PBE run on CuZnS2 (Pmc2_1) finished: cell volume V (Z = 2) = 152.0 Å³, volume per atom = 19.00 Å³
r2SCAN run on ZnIr (Pm-3m) finished: unit cell volume = 27.17 Å³, number of formula units Z = 1
LDA run on ZnTe (R3m) finished: volume of the unit cell (hexagonal axes, Z = 9) = 487.4 Å³
PBEsol run on HfZr3Ag2 (P4mm) finished: unit cell volume (6 atoms) = 122.4 Å³